Computed values

formula & symmetry & method & Co spin moment magnitude (with SOC) [μ_B] \\
\hline
Ti$_2$Fe$_2$CoIrGa$_2$ & P-4m2 & r2SCAN meta-GGA & 0.31 \\